Simulation summary

[r2SCAN+rVV10] Tl(0001) on V2C(111) (ζ-Fe2N structure): interface separation energy = 1.84 J/m², W_ad (capped at 2γ_metal) = 0.94 J/m², contact angle (CA) = 0 °, vertical distance across the interface = 1.61 Å
[r2SCAN+rVV10] LaPd3(100) with a V(100) overlayer: work of separation per unit area = 5.24 J/m², shortest interatomic distance across the interface = 2.62 Å, work function difference (V minus LaPd3) = -1.00 eV
[r2SCAN+rVV10] As2Se3(010) with an InOF(101) overlayer: work of separation per unit area = 0.41 J/m², shortest interatomic distance across the interface = 2.82 Å, interface dipole = 0.82 eV
[r2SCAN+rVV10] Ni3Sn4(100) with a TiGa3(001) overlayer, lattice match 3: work of separation per unit area = 2.67 J/m², shortest interatomic distance across the interface = 2.35 Å, work function difference (TiGa3 minus Ni3Sn4) = -0.0804 eV
[r2SCAN+rVV10] Pa-3 PtAs2(110) on I-42d CuGaSe2(101): work of separation per unit area = 1.00 J/m², shortest interatomic distance across the interface = 2.34 Å, interface dipole = 0.100 eV
[r2SCAN+rVV10] BAs(111)B with a PtTe(0001) overlayer (remark: this method failed a lab check: work of separation): work of separation per unit area = 0.75 J/m²
[r2SCAN+rVV10] I-42m Ag2BaGeS4(100) on I-42d CuInSe2(101): work of separation per unit area = 0.473 J/m², shortest interatomic distance across the interface = 2.24 Å, interface dipole = -0.0797 eV
[r2SCAN+rVV10] Au(111) on top of Si-ended Mo5Si3(110): interface separation energy = 2.29 J/m², W_ad (capped at 2γ_metal) = 2.29 J/m², contact angle (CA) = 30 °, vertical distance across the interface = 1.61 Å
[r2SCAN+rVV10] β-W(110) with a CuAu3(110) overlayer: work of separation per unit area = 4.68 J/m², shortest interatomic distance across the interface = 2.57 Å, work function difference (CuAu3 minus W) = 0.608 eV
[r2SCAN+rVV10] Pm-3m LaZn(110) on R3c Ag3AsSe3(11-20) (remark: this method failed a lab check: work of separation): work of separation per unit area = 1.99 J/m²
[r2SCAN+rVV10] InSe(0001) [P-6m2] with an InP(111)B overlayer: work of separation per unit area = 0.352 J/m², shortest interatomic distance across the interface = 2.69 Å, interface dipole = 0.227 eV
[r2SCAN+rVV10] P42/m La2Pd2O5(110) on P63/mmc WSe2(0001), fit 2: work of separation per unit area = 0.600 J/m², shortest interatomic distance across the interface = 2.86 Å, interface dipole = -0.761 eV
[r2SCAN+rVV10] Fm-3m TiN(100) on Fm-3m Cu(100), fit 4: work of separation per unit area = 1.74 J/m², shortest interatomic distance across the interface = 2.11 Å, work function difference (TiN minus Cu) = -1.73 eV
[r2SCAN+rVV10] BaSnO3(110) with a Zn3P2(100) overlayer, lattice match 2: work of separation per unit area = 1.68 J/m², shortest interatomic distance across the interface = 1.87 Å, interface dipole = 0.507 eV
[r2SCAN+rVV10] Ti3AlN(100) with an AlB2-type YSi2(10-10) overlayer: work of separation per unit area = 3.56 J/m², shortest interatomic distance across the interface = 2.61 Å, work function difference (YSi2 minus Ti3AlN) = 0.86 eV
[r2SCAN+rVV10] SrMg2Bi2(10-11) with a SrMg2Sb2(10-11) overlayer: work of separation per unit area = 1.04 J/m², shortest interatomic distance across the interface = 2.85 Å, interface dipole = -0.148 eV
[r2SCAN+rVV10] AlN(10-10) with a CaTe(100) overlayer: work of separation per unit area = 0.807 J/m², shortest interatomic distance across the interface = 2.41 Å, interface dipole = -0.323 eV
[r2SCAN+rVV10] Ia-3 AgSbF6(110) on Pm-3m Ca3PN(110): work of separation per unit area = 1.90 J/m², shortest interatomic distance across the interface = 2.24 Å
[r2SCAN+rVV10] Ru(10-11) with a Ga(111) overlayer, lattice match 2: work of separation per unit area = 4.32 J/m², shortest interatomic distance across the interface = 2.57 Å, work function difference (Ga minus Ru) = -0.708 eV
[r2SCAN+rVV10] R-3m BaTiF6(11-20) on Cmcm InI(010): work of separation per unit area = 0.233 J/m², shortest interatomic distance across the interface = 2.91 Å, interface dipole = 0.141 eV
[r2SCAN+rVV10] Ge2Sb2Te5(0001) with a GeS(100) overlayer: work of separation per unit area = 0.34 J/m², shortest interatomic distance across the interface = 3.59 Å, interface dipole = 0.02 eV
[r2SCAN+rVV10] bilayer Pd2SbTe2 (remark: this method failed a lab check: work of separation): separation energy per unit area = 0.594 J/m²
[r2SCAN+rVV10] MgO(100) with a MoO3(100) overlayer: work of separation per unit area = 0.363 J/m², shortest interatomic distance across the interface = 2.38 Å, interface dipole = 1.68 eV
[r2SCAN+rVV10] Rb2Se(111) with a CdF2(111) overlayer: work of separation per unit area = 0.278 J/m², shortest interatomic distance across the interface = 2.72 Å, interface dipole = 1.53 eV